Simulation summary

Calculations on K₇NbS₆O₂₄ [R-3, no. 148] with r2SCAN yield an energy above hull of 0.0 meV/atom, a cohesive energy of 4.55 eV/atom and a density of 2.52 g/cm³. Calculations on K6MnS4 [P63mc] with r2SCAN+rVV10 yield an energy above hull of 0.0 meV/atom, a cohesive energy of 3.26 eV/atom and a density of 2.19 g/cm³. With r2SCAN+rVV10, we obtain for NpDyPo₄ [Imm2, no. 44] (remark: One compound that might be among its lowest competing phases, Np2Po3 (structure by analogy, space group I-42d, with 40 atoms in its primitive cell), went uncalculated, so the energy above the hull may be too low) an energy above hull of 31 meV/atom. With r2SCAN+rVV10, we obtain for Cs3KTh2Te6 [C2/m] an energy above hull of 13 meV/atom, a cohesive energy of 4.04 eV/atom, a density of 5.32 g/cm³ and a formation energy with spin-orbit coupling of -1.451 eV/atom.